Calculated properties

| compound | space group | case | method | remark | result |
|---|---|---|---|---|---|
| lanthanum rhodium palladium germanide LaRhPdGe₂ | P4/nmm, no. 129 | - | DFT-r2SCAN | - | width of the energy range where the principal components of Re ε differ in sign 0.00 eV; average imaginary part of the interband relative permittivity (800–2500 nm) 34 |
| potassium chromium tin sulfide K₂Cr₂SnS₆ | C2/m, no. 12 | - | r2SCAN + SOC | - | magnetocrystalline anisotropy K 0.027 MJ/m³; anisotropy energy E_ani 0.022 meV per magnetic atom |
| potassium zirconium telluride KZr₂Te₆ | Amm2, no. 38 | - | r2SCAN+rVV10 | - | small-sphere absorption in water over the 400–700 nm range 10 μm²/μm³; small-sphere absorption in water over the 700–1350 nm range 5.8 μm²/μm³ |
| CuGa₃As₂Te₂ | P4̄m2, no. 115 | Mg substitutional on Ga, site 2f at 0.5 0.5 0.27 | r2SCAN+rVV10 with HSE06 band edges | - | acceptor ionization energy (0/−1) 0.04 eV; (0/−1) acceptor level below the conduction band 0.90 eV |
| PdBi | P21/c | - | DFT-r2SCAN | - | Fermi-level DOS including spin-orbit effects 0.52 per eV per atom |
| InSiTe3 | P-31m | - | r2SCAN+rVV10 | - | K0 27 GPa |
| EuHfSi₂O₇ | C2, no. 5 | - | DFT-r2SCAN | - | main component Vzz of the EFG tensor at Eu 27.3 ×10²¹ V/m²; quadrupole asymmetry parameter for europium 0.65; magnitude of the Eu quadrupole coupling constant 596 MHz; highest ν_NQR(Eu) 167 MHz; main component Vzz of the EFG tensor at Hf -14.7 ×10²¹ V/m²; quadrupole asymmetry parameter for hafnium 0.35 |
| CsTmS2 | R-3m | P on S's site | r2SCAN+rVV10 with HSE06 band edges | 4f levels left out | acceptor ionization energy (0/−1) 1.33 eV; (0/−1) acceptor level below the conduction band 1.67 eV |
| C₁₉H₁₆N₄O | Cc, no. 9 | - | r2SCAN + SOC | - | valence-band spin splitting Δv 0.00 meV; magnitude of the conduction-band spin splitting 0.00 meV |
| platinum telluride PtTe₅ | Cmmm, no. 65 | - | DFT-HSE06 | - | mean density of states in a window of roughly ±0.2 eV centred on EF 0.228 states/eV per atom |
| Au (001)–Al₂SiO₅ (101) interface | - | - | r2SCAN+rVV10 | - | equilibrium interfacial distance d0 1.53 Å |
| potassium strontium neptunium bromide KSrNpBr₆ | P3̄1c, no. 163 | - | r2SCAN+U | - | energy above the convex hull 37 meV per atom; mass density 3.90 g/cm³ |
| CuCrGeS₄ | Imma, no. 74 | - | DFT-r2SCAN | - | magnetic moment per atom 0.00 Bohr magnetons per atom |
| calcium tin fluoride CaSnF₆ | Fm3̄m, no. 225 | - | DFT-HSE06 | - | theoretical smallest direct gap 8.09 eV; theoretical electronic band gap Eg with SOC included 8.08 eV |
| indium aluminum phosphide InAl₂P₃ | Cc, no. 9 | - | DFT-r2SCAN | - | root-mean-square displacement of In along one axis at 298 K 0.093 Å; root-mean-square displacement of Al along one axis at 298 K 0.087 Å; root-mean-square displacement of P along one axis at 298 K 0.084 Å |
| EuYb₂SbI₃ | P4/mmm, no. 123 | - | r2SCAN+rVV10 | - | NN Eu–I separation 3.16 Å; NN Yb–I separation 3.16 Å; NN Yb–Sb separation 3.16 Å |
| TlFeCl5 | P-1 | - | DFT-HSE06 | - | theoretical VBM–CBM gap 2.77 eV |
| HfTi3N4 | Cmmm | (201) surface | RPBE | on (201), N next to Hf, H to Hf and N | RPBE activation energy for NH₃ dissociation from the gas phase 0.23 eV; RPBE activation energy for NH₃* dissociation 0.80 eV; RPBE transition-state energy for NH₃ dissociation 0.226 eV |
| cation-ordered rocksalt Li₃NbO₄ | - | - | a fit to the RPA's screening (on r2SCAN's bands) | - | inverse screening length 1.41 Å⁻¹ |
| BaMoSbO₆ | P312, no. 149 | - | DFT-PBEsol | - | theoretical VBM–CBM gap 0.00 eV |
| Mn-Pd-Cu compound MnPd₃Cu₄ | Immm, no. 71 | - | DFT-r2SCAN | - | K0 161 GPa |
| Li₂PbGeO₄ | Pmn2₁, no. 31 | - | DFT-r2SCAN | - | c-axis electron effective mass 0.39 mₑ; effective mass of electrons along the crystallographic a axis 0.87 mₑ; conduction-band effective mass along b 1.4 mₑ |
| wurtzstannite Cu₂ZnSnS₄ | - | Sn 3d, reference: white tin, in space group 141 | DFT-r2SCAN | - | binding energy relative to the valence band maximum 486.48 eV; shift in binding energy 1.58 eV; initial-state component of the XPS chemical shift 0.88 eV; relaxation contribution to the binding energy shift 0.70 eV |
| Sr-Ag-Au compound Sr₂AgAu | P2₁/m, no. 11 | - | DFT-r2SCAN | - | bulk resistivity times mean free path along the axis where the product is largest 24.3 ×10⁻¹⁶ Ω m² |